Simulation summary

tetrafluorodiborane in #14 by optB86b-vdW → conventional cell volume 160.7 Å³, number of atoms in the cell 12, volume per atom 13.39 Å³
LiPV in #129 by DFT (r2SCAN) → conventional cell volume (Z = 2) 89.22 Å³
CrB-type YGe in Cmcm by DFT (r2SCAN) → conventional cell volume 181.8 Å³, number of formula units Z 4
GaNiY in #194 by DFT (r2SCAN) → conventional cell volume 110.8 Å³, number of formula units Z 2, volume per atom 18.47 Å³
F6K2Pa in #136 by DFT (r2SCAN) → conventional cell volume (18 atoms) 382.3 Å³
Zr4NiCu in P4/mmm by MACE-MPA-0 (machine-learned potential) → conventional cell volume (Z = 1) 115.0 Å³, volume per atom 19.16 Å³
MoO6S3W2 in #65 by PET-MAD-S 1.6 (machine-learned potential) → conventional cell volume (24 atoms) 435.6 Å³
GeLi2MnO4 in #31 by r2SCAN+rVV10 → conventional cell volume 175.0 Å³, number of formula units Z 2
SnGeSi2O8 in Immm by SevenNet-0 (machine-learned potential) → conventional cell volume 229.8 Å³, number of formula units Z 2
Al4As2PSb in #8 by DFT (r2SCAN) → conventional cell volume 380.4 Å³, number of formula units Z 2
FeO6Sb2 in #136 by DFT (r2SCAN) → conventional cell volume 206.6 Å³, number of formula units Z 2
CoNi3Pt2 in #12 by DFT (r2SCAN) → conventional cell volume (12 atoms) 149.9 Å³